V2FrCl8 (space group C2/m) was studied in r2SCAN+U+rVV10, where its magnetic polarization J equals 0.10 T and its spin polarization ratio at the Fermi level equals 100 %.
Within r2SCAN+rVV10, Pa2TlCl8 (space group P-1) is found to have a magnetic polarization J of 0.12 T and a spin polarization ratio at the Fermi level of 100 %.
Within r2SCAN+U, V3ScSr4O12 (space group I4/mmm) is found to have a magnetic polarization J of 0.098 T.
Within r2SCAN+rVV10, Y8BiSb5 (space group I-4) is found to have a magnetic polarization J of 0.16 T and a spin polarization ratio at the Fermi level of -23 %.
In11Sr28 (space group Imm2) was studied in r²SCAN, where its magnetic polarization J equals 0.007 T and its spin polarization ratio at the Fermi level equals 93 %.
Within r²SCAN, Hg2LiRb3F9 (space group P-3m1) is found to have a magnetic polarization J of 0.048 T and a spin polarization ratio at the Fermi level of -99 %.
Within r²SCAN, Ti3Mn2RuSi3 (space group Amm2) is found to have a magnetic polarization J of 0.023 T and a spin polarization ratio at the Fermi level of 3 %.
MgCr2S4 (space group Fd-3m) was studied in r²SCAN, where its magnetic polarization J equals 0.53 T.
Within r2SCAN+U, ULiCs2Cl6 (space group Fm-3m) is found to have a magnetic polarization J of 0.11 T.
Within r²SCAN, CuCo2FeN (space group P4/mmm) is found to have a magnetic polarization J of 1.30 T and a spin polarization ratio at the Fermi level of -60 %.
Within r²SCAN, Au2Pd6Ni (space group Fmmm) is found to have a magnetic polarization J of 0.19 T and a spin polarization ratio at the Fermi level of -40 %.
InMn2Tl2S6 (space group C2/m) was studied in r²SCAN, where its magnetic polarization J equals 0.32 T and its spin polarization ratio at the Fermi level equals 100 %.